Calculations on amorphous Si<sub>0.8</sub>Ca<sub>0.2</sub>O<sub>1.8</sub> with r2SCAN+rVV10 (remark: a learned potential made the glass; this method failed its lab check; its conductivities tend to be low) yield an AF thermal conductivity at 300 K of 0.840 W/mK and a thermal diffusivity (300 K) of 0.472 mm²/s.

Calculations on amorphous Si73Mg27 oxynitride with 69% N with r2SCAN+rVV10 (remark: a learned potential made the glass; this method failed its lab check; its conductivities tend to be low) yield an AF thermal conductivity at 300 K of 1.27 W/mK and a thermal diffusivity (300 K) of 0.583 mm²/s.

With r2SCAN+rVV10, we obtain for amorphous N<sub>0.55</sub>Si<sub>0.45</sub> (mass density 3.016 g cm⁻³) (remark: a learned potential made the glass; this method failed its lab check; its conductivities tend to be low) an AF thermal conductivity at 300 K of 1.44 W/mK and a thermal diffusivity (300 K) of 0.690 mm²/s.

Calculations on amorphous Si<sub>0.58</sub>Al<sub>0.33</sub>B<sub>0.09</sub>O<sub>1.79</sub> with r2SCAN+rVV10 (remark: a learned potential made the glass; this method failed its lab check; its conductivities tend to be low) yield an AF thermal conductivity at 300 K of 0.927 W/mK and a thermal diffusivity (300 K) of 0.497 mm²/s.

With r2SCAN+rVV10, we obtain for amorphous Zn<sub>0.8</sub>Mg<sub>0.11</sub>Ga<sub>0.09</sub>O<sub>1.045</sub> (remark: a learned potential made the glass; this method failed its lab check; its conductivities tend to be low) an AF thermal conductivity at 300 K of 0.774 W/mK and a thermal diffusivity (300 K) of 0.288 mm²/s.

With r2SCAN+rVV10, we obtain for amorphous Ti<sub>0.53</sub>Ta<sub>0.3</sub>Nb<sub>0.11</sub>Si<sub>0.06</sub>O<sub>2.205</sub> (remark: a learned potential made the glass; this method failed its lab check; its conductivities tend to be low) an AF thermal conductivity at 300 K of 0.876 W/mK and a thermal diffusivity (300 K) of 0.363 mm²/s.

With r2SCAN+rVV10, we obtain for amorphous Al<sub>0.76</sub>Zr<sub>0.24</sub>O<sub>x</sub>N<sub>y</sub> (N/(N+O) = 0.4) (remark: a learned potential made the glass; this method failed its lab check; its conductivities tend to be low) an AF thermal conductivity at 300 K of 1.17 W/mK and a thermal diffusivity (300 K) of 0.491 mm²/s.